Within DFT-r2SCAN, Zr2MnFe in Fm-3m is found to have a unit cell volume of 286.9 Å³, a number of formula units Z of 4 and a volume per atom of 17.93 Å³.

Ag7Al3 in Pmm2 was studied in PET-MAD-S 1.6 (machine-learned potential), where its unit cell volume (10 atoms) equals 168.3 Å³.

ZnAl2GeSb4 in I-42m was studied in HSE06+D3, where its unit-cell volume (16 atoms) equals 443.8 Å³ and its volume per atom equals 27.74 Å³.

Within DFT-r2SCAN, Tl3ErSe3 in R-3 is found to have a cell volume (hexagonal axes, 42 atoms) of 1351 Å³.

ZrTa2Rh9 in P-3m1 was studied in PET-OMat-S (machine-learned potential), where its conventional cell volume (12 atoms) equals 179.6 Å³.

Sr2Nb2O7 in Cmc21 was studied in DFT-PBEsol, where its unit-cell volume (Z = 4) equals 604.1 Å³ and its volume per atom equals 13.73 Å³.

Within SG4, Pt2B in Pnnm is found to have a unit-cell volume of 76.95 Å³ and a number of formula units Z of 2.

Pb2TiZrO6 in Pmm2 was studied in DFT (LDA), where its volume of the conventional unit cell (10 atoms) equals 130.9 Å³.

NaGa3O2F6 in P-3m1 was studied in r2SCAN0, where its cell volume V equals 147.8 Å³ and its number of atoms in the cell equals 12.

ScNbN2 in P63/mmc was studied in DFT-r2SCAN, where its volume of the unit cell equals 86.71 Å³ and its number of atoms in the cell equals 8.

wurtzite LiCl was studied in PET-MAD-S 1.6+D3(BJ) (machine-learned potential), where its volume of the conventional unit cell equals 79.82 Å³ and its number of atoms in the cell equals 4.

Within DFT-r2SCAN, NiTiTe2 in P-3m1 is found to have a unit-cell volume (Z = 1) of 82.64 Å³ and a volume per atom of 20.66 Å³.

Within DFT-r2SCAN, LaNiC2 in Amm2 is found to have a volume of the unit cell (8 atoms) of 111.3 Å³.

RbAl5CSe6 in F-43m was studied in r2SCAN+rVV10, where its unit-cell volume equals 1141 Å³ and its number of atoms in the cell equals 52.

BaSnS3 in R-3c was studied in DFT-r2SCAN, where its unit cell volume (hexagonal axes) equals 761.9 Å³ and its number of atoms in the cell equals 30.

Within r2SCAN+rVV10, Kr in Fm-3m is found to have a cell volume of 173.8 Å³, a number of atoms in the cell of 4 and a volume per atom of 43.46 Å³.